[r2SCAN+U] chromium titanium vanadium oxide (CrTiV2O6) in R3: n-type DOS effective mass = 25 m_0, N_C (300 K) = 3.1e+21 cm⁻³, spacing of the two lowest conduction bands in the spin channel of the CBM = 0.37 eV, effective mass of holes = 24 m_0, hole DOS effective mass = 24 m_0, VB effective density of states at 300 K = 3e+21 cm⁻³
[r2SCAN+rVV10] cesium technetium iodide (Cs2TcI6) in Fm-3m: n-type DOS effective mass = 2.1 m_0, N_C (300 K) = 7.6e+19 cm⁻³, spacing of the two lowest conduction bands in the spin channel of the CBM = 0.13 eV, effective mass of holes = 1.1 m_0, hole DOS effective mass = 2.9 m_0, VB effective density of states at 300 K = 1.2e+20 cm⁻³
[r2SCAN+rVV10] C8H7ClN2 in C2/c: n-type DOS effective mass = 6.1 m_0, N_C (300 K) = 3.8e+20 cm⁻³, energy separation to the next conduction band = 0.00 eV, effective mass of holes = 4.9 m_0, hole DOS effective mass = 5.8 m_0, VB effective density of states at 300 K = 3.5e+20 cm⁻³
[r2SCAN+rVV10] rubidium plutonium telluride (RbPuTe2) in R-3m: n-type DOS effective mass = 14 m_0, N_C (300 K) = 1.3e+21 cm⁻³, spacing of the two lowest conduction bands in the spin channel of the CBM = 0.01 eV, E_CBM(opposite spin) − E_CBM = 1.21 eV, effective mass of holes = 0.36 m_0, hole DOS effective mass = 0.33 m_0
[r2SCAN+U] lithium silver chromium fluoride (Li2AgCrF8) in Cmmm: n-type DOS effective mass = 17 m_0, N_C (300 K) = 1.8e+21 cm⁻³, spacing of the two lowest conduction bands in the spin channel of the CBM = 0.60 eV, effective mass of holes = 2.4 m_0, hole DOS effective mass = 5.6 m_0, VB effective density of states at 300 K = 3.3e+20 cm⁻³
[r2SCAN+U] La2MgMoO6 in P-1: n-type DOS effective mass = 4.0 m_0, N_C (300 K) = 2e+20 cm⁻³, spacing of the two lowest conduction bands in the spin channel of the CBM = 0.93 eV, effective mass of holes = 15 m_0, hole DOS effective mass = 14 m_0, VB effective density of states at 300 K = 1.3e+21 cm⁻³
[r2SCAN+rVV10] K3HfS3 in C2/m: n-type DOS effective mass = 1.6 m_0, N_C (300 K) = 4.9e+19 cm⁻³, energy separation to the next conduction band = 0.27 eV, effective mass of holes = 0.90 m_0, hole DOS effective mass = 2.6 m_0, VB effective density of states at 300 K = 1.1e+20 cm⁻³
[r2SCAN+rVV10] BaZrSe2S in P4/mmm: n-type DOS effective mass = 0.49 m_0, N_C (300 K) = 8.7e+18 cm⁻³, energy separation to the next conduction band = 0.00 eV, effective mass of holes = 0.84 m_0, hole DOS effective mass = 2.0 m_0, VB effective density of states at 300 K = 7.3e+19 cm⁻³
[r2SCAN+rVV10] CsHoGeSe3 in P21/m: n-type DOS effective mass = 1.5 m_0, N_C (300 K) = 4.4e+19 cm⁻³, energy separation to the next conduction band = 0.85 eV, effective mass of holes = 0.91 m_0, hole DOS effective mass = 2.4 m_0, VB effective density of states at 300 K = 9.6e+19 cm⁻³
[r2SCAN] La5CuTi2O7S5 in Pnma: n-type DOS effective mass = 9.2 m_0, N_C (300 K) = 7e+20 cm⁻³, energy separation to the next conduction band = 0.00 eV, effective mass of holes = 3.3 m_0, hole DOS effective mass = 3.0 m_0, VB effective density of states at 300 K = 1.3e+20 cm⁻³
[r2SCAN+U] rubidium cerium magnesium chloride (RbCeMgCl6) in P-31c: n-type DOS effective mass = 34 m_0, N_C (300 K) = 4.9e+21 cm⁻³, spacing of the two lowest conduction bands in the spin channel of the CBM = 0.00 eV, E_CBM(opposite spin) − E_CBM = 0.83 eV, hole DOS effective mass = 25 m_0, VB effective density of states at 300 K = 3.2e+21 cm⁻³
[r2SCAN] PuPO4 (plutonium(III) orthophosphate) in P21/c: n-type DOS effective mass = 18 m_0, N_C (300 K) = 1.9e+21 cm⁻³, spacing of the two lowest conduction bands in the spin channel of the CBM = 0.00 eV, E_CBM(opposite spin) − E_CBM = 1.61 eV, hole DOS effective mass = 25 m_0, VB effective density of states at 300 K = 3.2e+21 cm⁻³
[r2SCAN+rVV10] C8H8OS in P21/c: n-type DOS effective mass = 12 m_0, N_C (300 K) = 1.1e+21 cm⁻³, energy separation to the next conduction band = 0.00 eV, effective mass of holes = 7.3 m_0, hole DOS effective mass = 12 m_0, VB effective density of states at 300 K = 1e+21 cm⁻³
[r2SCAN] CsTm(SeO3)Cl2 in P21/c: n-type DOS effective mass = 7.6 m_0, N_C (300 K) = 5.3e+20 cm⁻³, energy separation to the next conduction band = 0.00 eV
[r2SCAN] rubidium strontium scandium fluoride (RbSrScF6) in Imma: n-type DOS effective mass = 2.1 m_0, N_C (300 K) = 7.5e+19 cm⁻³, energy separation to the next conduction band = 0.12 eV, effective mass of holes = 6.8 m_0, hole DOS effective mass = 16 m_0, VB effective density of states at 300 K = 1.6e+21 cm⁻³
[r2SCAN] potassium thorium fluoride (K5ThF9) in Cmc21: n-type DOS effective mass = 0.60 m_0, N_C (300 K) = 1.2e+19 cm⁻³, energy separation to the next conduction band = 0.30 eV, hole DOS effective mass = 29 m_0, VB effective density of states at 300 K = 3.8e+21 cm⁻³, splitting of the top two valence bands = 0.00 eV
[r2SCAN+U] sodium magnesium vanadium fluoride (NaMg2VF8) in Cmmm: n-type DOS effective mass = 20 m_0, N_C (300 K) = 2.3e+21 cm⁻³, spacing of the two lowest conduction bands in the spin channel of the CBM = 1.90 eV, E_CBM(opposite spin) − E_CBM = 1.25 eV, effective mass of holes = 37 m_0, hole DOS effective mass = 15 m_0
[r2SCAN+rVV10] AgI in P63mc: n-type DOS effective mass = 0.25 m_0, N_C (300 K) = 3.2e+18 cm⁻³, energy separation to the next conduction band = 1.15 eV, effective mass of holes = 1.8 m_0, hole DOS effective mass = 3.6 m_0, VB effective density of states at 300 K = 1.7e+20 cm⁻³
[r2SCAN+rVV10] Cs2Ge2S5 in C2/c: n-type DOS effective mass = 0.91 m_0, N_C (300 K) = 2.2e+19 cm⁻³, energy separation to the next conduction band = 0.00 eV, effective mass of holes = 8.9 m_0, hole DOS effective mass = 7.8 m_0, VB effective density of states at 300 K = 5.5e+20 cm⁻³
[r2SCAN] rubidium mercury beryllium fluoride (RbHgBeF6) in C2: n-type DOS effective mass = 14 m_0, N_C (300 K) = 1.3e+21 cm⁻³, spacing of the two lowest conduction bands in the spin channel of the CBM = 4.25 eV, effective mass of holes = 24 m_0, hole DOS effective mass = 12 m_0, VB effective density of states at 300 K = 9.8e+20 cm⁻³
[r2SCAN+U] radium lanthanum iron oxide (RaLaFeO4) in I4mm: n-type DOS effective mass = 29 m_0, N_C (300 K) = 3.8e+21 cm⁻³, spacing of the two lowest conduction bands in the spin channel of the CBM = 0.00 eV, effective mass of holes = 0.83 m_0, hole DOS effective mass = 3.4 m_0, VB effective density of states at 300 K = 1.6e+20 cm⁻³
[r2SCAN+U] MnTa2O6 (manganese(II) tantalate) in Pbcn: n-type DOS effective mass = 5.0 m_0, N_C (300 K) = 2.8e+20 cm⁻³, spacing of the two lowest conduction bands in the spin channel of the CBM = 0.00 eV, effective mass of holes = 21 m_0, hole DOS effective mass = 18 m_0, VB effective density of states at 300 K = 1.9e+21 cm⁻³
[r2SCAN] magnesium tin germanide (Mg8Sn3Ge) in Pm-3m: n-type DOS effective mass = 1.2 m_0, N_C (300 K) = 3.3e+19 cm⁻³, energy separation to the next conduction band = 0.00 eV, effective mass of holes = 0.30 m_0, hole DOS effective mass = 1.3 m_0, VB effective density of states at 300 K = 3.9e+19 cm⁻³
[r2SCAN+rVV10] C21H14F2OS in P21: n-type DOS effective mass = 3.0 m_0, N_C (300 K) = 1.3e+20 cm⁻³, energy separation to the next conduction band = 0.06 eV, effective mass of holes = 5.0 m_0, hole DOS effective mass = 5.2 m_0, VB effective density of states at 300 K = 2.9e+20 cm⁻³